formula, space group, system, functional, VBM depth below vacuum [eV]
monoclinic Sr2InTaO6(11-1), C2/m, "outermost layer Sr2O2, subsurface O, from the bulk band edges", HSE06, 5.27
Mg4HgCd4S9, P3m1, (11-20) surface, r2SCAN, 6.00
monoclinic PdH2S4O14(001), P2_1/c, "outermost layer O, subsurface O and O, from the bulk band edges", HSE06, 8.49
trigonal Cd3HgS2Te2(11-20), P3m1, film 6.5 angstroms in thickness, r2SCAN, 5.75